Within r²SCAN, Co3Pd3Pt2 in Cmmm is found to have a formation energy per atom of -0.06 eV atom⁻¹.
Within r2SCAN+rVV10, PdAgNaSe2 in C2/m is found to have a compression modulus of 35 GPa.
Within r²SCAN, SrAg2GaGe in Imm2 (on the lattice of SrZn2GaGe) is found to have an electronic DOS in a window of about ±0.2 eV centered on the Fermi energy of 0.342 states/eV per atom, a polarization-averaged intraband plasma energy of 5.000 eV and a direction-averaged ρλ of 16.22 10⁻¹⁶ Ω m².
Within r²SCAN, HfAu5 in C2/m is found to have a volume-normalised absorption cross-section of a small spherical particle in water over 400–700 nm of 15 μm²/μm³ and a volume-normalised absorption cross-section of a small spherical particle in water over 700–1350 nm of 6.2 μm²/μm³.
Within r²SCAN, FrTlF2 in C2/m is found to have a density of 7.29 g/cc.
The (110) face of Ni3PtFe2Mn4 in P4mm (4.0 Å thin film) was studied in WC (remark: doubtful: it includes the strain energy of another functional's geometry), where its surface energy σ equals 2.50 J/m2.
Ca2AsF in Pmmn was studied in r²SCAN, where its density equals 3.245 g/cc, its average nearest-neighbor distance ⟨dNN⟩ equals 2.655 Å, its a equals 3.975 Å, its cell length b equals 4.331 Å, its unit-cell parameter c equals 10.35 Å and its average As-site bond length (7 nearest neighbors) equals 3.001 Å.
Within r²SCAN, CsBaCuF6 in C2/m is found to have a modulus of the barium nuclear quadrupole coupling e²Qq/h of 87.2 MHz and a highest-frequency Ba NQR line of 44.9 MHz.
In the lab, Ca2Fe2O5 (Pnma) shows a formation enthalpy of -511.3 kcal/mol (298 K). Within B3LYP, dicalcium ferrite in Pnma is found to have a formation energy per atom of -2.50 eV atom⁻¹.
Within PBEsol+DMFT, VMn3Ag3S8 in R-3m (+1.5% biaxial strain in (0001), no Poisson relaxation) is found to have a largest long-lived d-shell local moment in the paramagnetic state of 3.615 μ_B and a maximum equal-time d-shell moment of 3.788 μ_B.
Within r2SCAN+U+rVV10, alpha-VTeO4 in P21/c (absolute temperature 300 K) is found to have a lattice thermal conductivity κL of 5.5 W/m·K, an isotopically pure lattice thermal conductivity of 5.6 W/m·K, a lattice thermal conductivity at a crystallite size of 100 nm of 3.8 W/m·K, a lattice contribution to the thermal diffusivity of 2.3 mm²/s, a CV of 2.37 MJ/(m³ K) and a heat-capacity-weighted anharmonic phonon linewidth as a percentage of frequency of 1.4.
Zn6TiMg in P4/mmm was studied in r²SCAN, where its interband ε2 at 3 eV equals 25 and its interband ε2 at 5 eV equals 5.0.
Within r²SCAN, a sheet of Sb4SSeTe4 (-1% uniaxial strain along a shortest lattice vector) (remark: doubtful) is found to have an E_vac − E_VBM of 5.02 eV.
Pt2Sn2S2Te5Se in Cm was studied in HSE, where its electronic DOS in a window of about ±0.4 eV centered on the Fermi energy equals 0.186 states/eV per atom.
CoLaBN in P4/nmm was studied in r²SCAN, where its colour parameter L* equals 73, its CIE a* equals -3, its CIELAB b* (+ yellow, − blue) equals 6 and its metric chroma C*ab equals 7.
Within r2SCAN+rVV10, RuAl(110) on HfC(001) (rock salt structure) is found to have an ideal work of separation of 2.98 J/m2, a Wad (capped at 2γ_metal) of 2.98 J/m2, a θc of 84 degrees and an equilibrium interface separation deq of 1.71 Å.
Within r²SCAN, a-Ta62Ni7Si23B8 (remark: a learned potential made the glass) is found to have a density of 13.1 g/cc.
AlCoSb in F-43m was studied in GGA-PBEsol, where its lowest ω_opt(Γ) (< 0 if imaginary) equals 220.8 cm-1.
Within r2SCAN+rVV10, C24H16Cl2CuN2O4 in P-1 is found to have a formation energy per atom of -0.16 eV atom⁻¹.
MnTiF6 in R-3 was studied in HSE, where its computed band gap equals 3.94 eV.
non-crystalline (SiO2)0.461(Al2O3)0.184(B2O3)0.132(MgO)0.224 was studied in r2SCAN+rVV10 (remark: a learned potential made the glass), where its density equals 2.53 g/cc.
Within HSE06 with spin–orbit coupling, AuLa2As2O in C2/m is found to have a Seebeck coefficient S of the undoped material in its most conductive direction at 300 K of -339 μV K⁻¹, a Seebeck coefficient S of the undoped material in its most conductive direction at 600 K of -177 μV K⁻¹, a Seebeck coefficient S of the undoped material in its most conductive direction at 900 K of -111 μV K⁻¹, a Seebeck coefficient S of the undoped material at 300 K along the axis of second-highest conductivity of 314 μV K⁻¹, a Seebeck coefficient S of the undoped material at 600 K along the axis of second-highest conductivity of 182 μV K⁻¹ and a Seebeck coefficient S of the undoped material at 900 K along the axis of second-highest conductivity of 147 μV K⁻¹.
Within r²SCAN, Pd2RhNb in P4/mmm is found to have a Pd-site Vzz of -7.02 ×10²¹ V/m², an asymmetry parameter of the electric field gradient at Pd of 0.32, a modulus of the palladium nuclear quadrupole coupling e²Qq/h of 112 MHz and a highest-frequency Pd NQR line of 33.0 MHz.
MgLi3Ir8Ge4 in I4/mmm was studied in HSE, where its electronic DOS in a window of about ±0.4 eV centered on the Fermi energy equals 0.168 states/eV per atom.